DFT results

Formula & Symmetry & Method & Result \\
\hline
colquiriite-type LiCaNiF$_{6}$ & - & r²SCAN+U & constant-volume heat capacity at 50 K 28.8 J/(mol K); constant-volume heat capacity at 100 K 83.7 J/(mol K); constant-volume heat capacity at 200 K 156.6 J/(mol K); constant-volume heat capacity at 298 K 187.2 J/(mol K); constant-volume heat capacity at 600 K 214.2 J/(mol K); constant-volume heat capacity at 1000 K 220.5 J/(mol K) \\
Ca2RuIrSn4 & Amm2 & DFT (r2SCAN) & distance to the convex hull 4 meV atom⁻¹; cohesive energy 4.36 eV/atom; total density of states (TDOS) at E$_{F}$ 0.44 per eV per atom; γ$_{band}$ 8.40 mJ/(mol K²); mass per unit volume 7.90 g cm⁻³; formation energy per atom including spin-orbit coupling -0.528 eV/atom \\
Ni$_{18}$Al$_{4}$GaSi & No. 139 & PBEsol+DMFT & Sommerfeld parameter γ 108.79 mJ/(mol K²) \\
Pt$_{13}$Cu$_{3}$ & No. 38 & DFT (r2SCAN) & distance to the convex hull 34 meV atom⁻¹; cohesive energy 5.42 eV/atom; total density of states (TDOS) at E$_{F}$ 1.25 per eV per atom; γ$_{band}$ 47.2 mJ/(mol K²); mass per unit volume 19.28 g cm⁻³; formation energy per atom including spin-orbit coupling -0.071 eV/atom \\